PdGeS4 (P-1, triclinic) by SCAN+rVV10 => cell volume V (6 atoms) 114.8 Å³